Simulation summary

Li2PHSe4 (Pmn21)
functional: r2SCAN
hull distance: 65 meV/atom
cohesive energy: 2.96 eV/atom
density: 3.17 g/cc

ZrCuAg (#187)
functional: r2SCAN
Re(ε) at 633 nm: -12
ε<sub>2</sub> at 633 nm: 32